Te₂₀O₄₁ in P1 / HSE06 hybrid DFT / calculated band-gap energy (incl. SOC) 3.68 eV
Fe3PtP8 in P2/m / r2SCAN meta-GGA / calculated band-gap energy (incl. SOC) 0.00 eV
TmOs₂Si₂ in I4/mmm / r2SCAN meta-GGA (remark: 4f levels left out) / calculated band-gap energy (incl. SOC) 0.00 eV
Sn₃S in Pmm2 / HSE06 hybrid DFT / calculated band-gap energy (incl. SOC) 0.00 eV
Cd2SnGeAs4 in I-42m / HSE06 hybrid DFT / calculated band-gap energy (incl. SOC) 0.00 eV
CdGe₅Br₁₂ in C2/m / HSE06 hybrid DFT / calculated band-gap energy (incl. SOC) 3.00 eV
Sn5TeSe4 in C2/m / HSE06 hybrid DFT / calculated band-gap energy (incl. SOC) 0.14 eV [measured: SnSe0.8Te0.2 (alloy, Pnma): optical gap = 0.6 eV (298 K, Te content approximately 20%, near solubility limit)]
Ta₆NbW₃ in P2₁/m / r2SCAN meta-GGA / calculated band-gap energy (incl. SOC) 0.00 eV
Y₂GeTe in R3̄m / HSE06 hybrid DFT / calculated band-gap energy (incl. SOC) 0.00 eV
Tm₆SbO₁₂ in R3̄ / r2SCAN meta-GGA (remark: 4f levels left out) / calculated band-gap energy (incl. SOC) 0.00 eV
ordered BiSb₀.₅As₀.₅ in R3̄m / HSE06 hybrid DFT / calculated band-gap energy (incl. SOC) 0.00 eV
YbPdCu4 in F-43m / r2SCAN meta-GGA / calculated band-gap energy (incl. SOC) 0.00 eV [measured: band gap = 0 eV (a metal, no gap)]